crystal & space group & system & method & Λ$_{median}$ of heat-carrying phonons [nm] & median group velocity v$_{g}$ of the heat carriers [km s⁻¹] & median lifetime of heat-carrying phonons [ps] \\
\hline
molybdenum trifluoride & R$\bar{3}$c & temp. 600 K & r²SCAN+U & 10 & 3.0 & 3.2 \\
rhombohedral CaSnN2 & R-3m & calculated at 600 K & r2SCAN & 15 & 3.8 & 3.8 \\
barium cuprate & Cmcm & temp. 600 K & r2SCAN & 2.8 & 2.6 & 0.93 \\
tribarium tungstate & R$\bar{3}$ & temp. 300 K & r2SCAN & 44 & 2.0 & 19 \\
α-BP$_{3}$N$_{6}$ & - & temp. 300 K & r2SCAN & 400 & 6.0 & 56 \\
tetragonal Nd$_{2}$MoO$_{6}$ & I4$_{1}$/acd & temp. 300 K & r2SCAN & 7.4 & 2.6 & 3.6 \\
Na$_{2}$SnTeO$_{6}$ & P2$_{1}$/c & temp. 600 K & r2SCAN & 11 & 3.5 & 3.0 \\
Na$_{2}$Si$_{2}$S$_{5}$ & Cmcm & temp. 300 K & r2SCAN & 9.5 & 1.9 & 5.0 \\
indium monosulfide & R3m & temp. 600 K & r²SCAN+rVV10 & 34 & 1.9 & 16 \\
MgAl10O16 & R3m & at 300 K & r2SCAN & 100 & 5.8 & 14 \\
beta-Ta$_{3}$Ge & - & temp. 600 K & r2SCAN & 28 & 2.2 & 13 \\
iron(II) tantalate & P4$_{2}$/mnm & temp. 600 K & r²SCAN+U & 9.4 & 2.9 & 2.6 \\